Calculated properties

* InGa2Al3As4Sb2 (Cm): r²SCAN average distance from In to its 4 nearest neighbors 2.666 angstrom, average distance from Ga to its 4 nearest neighbors 2.521 angstrom